Calculated properties

[r2SCAN+rVV10] La2GeSb (space group Cmcm): ω_p = 2.33 eV, root mean square (RMS) electron velocity on the Fermi surface = 3.63 ×10⁵ m/s, ρλ = 34.6 ×10⁻¹⁶ Ω m², minimum plasma energy ħω_p = 1.89 eV, maximum plasma energy ħω_p = 2.96 eV, ρλ along the most favorable axis = 20.6 ×10⁻¹⁶ Ω m²
[r2SCAN] cubic Cr₄ZnAgSe₈ (space group No. 216), at 300 K: 50% thermal conductivity accumulation frequency = 33 cm⁻¹, 90% thermal conductivity accumulation frequency = 100 cm⁻¹
[r2SCAN] cubic PdSr₃Ba (space group No. 221): ω_p = 2.65 eV, root mean square (RMS) electron velocity on the Fermi surface = 4.69 ×10⁵ m/s, ρλ = 34.0 ×10⁻¹⁶ Ω m², transport spin polarization = -30 %
[r2SCAN shifted to the HSE06 gap] alpha-Cu2P2O7 (space group C2/c): n(0) = 1.74, electronic part of the relative permittivity (ε_el) = 3.04, 589 nm refractive index = 1.77, double refraction at long wavelengths = 0.191, Δn(589 nm) = 0.220, Abbe's number = 32
[r2SCAN] hexagonal Nb₃PbS₆ (space group No. 193), (0001)-oriented surface, terminated by half a layer of Pb, with 3 S beneath: specific surface energy = 0.26 J m-2
[r2SCAN+rVV10] trigonal Au₂SrTe₂ (space group No. 164): energy per unit area required to peel a layer from the bulk = 21.2 meV Å⁻², energy per atom required to isolate a layer from the bulk = 80 meV atom⁻¹, exfoliation energy for a more favorable stacking order = 24.9 meV Å⁻², Φ_monolayer = 4.71 eV, single-layer thickness (outermost atoms, center to center) = 4.56 Å
[r2SCAN] PdSi/Si(111) interface, with interfacial In: γ_int = 0.86 J m-2
[r2SCAN+rVV10] cubic LaZn(110) on tetragonal FeGa₃(101): smallest cross-interface atomic separation = 2.38 Å, potential step due to the interface dipole = -1.49 eV
[r2SCAN] monoclinic Hf₃NaCs₄H₂F₁₉ (space group No. 11): V_zz at the Na nucleus = 0.99 ×10²¹ V/m², EFG asymmetry parameter η at the Na site = 0.51, magnitude of the Na quadrupole coupling constant = 2.48 MHz, highest nuclear quadrupole resonance frequency of sodium = 1.30 MHz
[r2SCAN+rVV10] tetragonal Bi₂Sr₂Ba₂O (space group No. 139): 298 K rms displacement ⟨u_c²⟩^(1/2) of oxygen atoms = 0.209 Å, root-mean-square displacement of oxygen perpendicular to the c axis at 298 K = 0.093 Å
[r2SCAN with HSE06 band edges] monoclinic Dy₂O₃, Mg at the Dy position, site 4i at 0.47 0 0.19: photoluminescence linewidth at 300 K for recombination of a conduction-band electron with the defect in charge state 0 = 0.63 eV
[HSE06] orthorhombic GaCuTeSe (space group No. 24), (110)-oriented surface, CuGaTe₂-terminated, with CuGaSe₂ beneath, from the bulk band edges: CBM depth below vacuum = 4.11 eV
[r2SCAN+SOC] orthorhombic Bi₂MgSrBa (space group No. 36), p-type carriers (remark: The undoped crystal's own electrons and holes change the coefficient by 10 μV/K or more up to 10¹⁹ per cm³ at 600 K and up to 10¹⁹ at 900 K, and the second set's often at heavier doping and lower temperature too. Those values, of which some even have their sign reversed, hang on the gap, and on giving electrons and holes the same relaxation time. r2SCAN usually makes a gap too narrow. HSE06 gives these bands a gap of 0.32 eV): (PF/τ)_max (300 K, abs(S) ≥ 100 μV/K) = 2.3 ×10¹⁰ W/(m K² s)
[HSE06] orthorhombic Zn₅Pd₆Mg (space group No. 65), neutral Zn vacancy (site 2 of 3), 36-atom cell, from the pure elements (remark: doubtful: it includes the strain energy of another functional's geometry): defect formation enthalpy ΔH_f = 1.75 eV
[r2SCAN] orthorhombic GaIn₂Au₈ (space group No. 71): average interband contribution to Im(ε) in the 800–2500 nm range = 36
[r2SCAN+DMFT at 600 K with a fixed double counting] rhombohedral Al₂Be₇CuMn₂ (space group No. 166), double counting: fixed, bands: r2scan, kelvin: 600: magnetic-ion contribution to the states at the poorer edge of the DMFT gap (0 if there is no gap or a wide band sets it) = 0.00 %
[LDA] orthorhombic AgLi₂Cl (space group No. 63): near-Fermi-level density of states (DOS, window half-width ≈ 0.2 eV) = 0.141 states/eV per atom
[r2SCAN] CsGeBiI6 (space group P312): bulk elastic modulus = 9 GPa
[r2SCAN] rhombohedral Ir₂Rh₇La₃ (space group No. 166): V/N = 18.2 Å³ per atom
[HSE06] monoclinic AgBa₂LiB₂S₆ (space group No. 14): magnetic moment = 0.00 μB per atom
[MGGAC] MAX-phase GaNb₂C: near-Fermi-level density of states (DOS, window half-width ≈ 0.2 eV) = 0.414 states/eV per atom
[SevenNet-l3i5 (machine-learned potential)] tetragonal NbTaZrSb (space group No. 139): V/N = 20.2 Å³ per atom
[r2SCAN+rVV10] tetragonal Bi₂Pd₂La (space group No. 129): σ_abs/V for a small spherical nanoparticle in water at λ = 400–700 nm = 19 μm²/μm³, σ_abs/V for a small spherical nanoparticle in water at λ = 700–1350 nm = 7.3 μm²/μm³
[r2SCAN] rhombohedral BiYbBa₂O₆ (space group No. 148): crystal density = 8.03 g/cm^3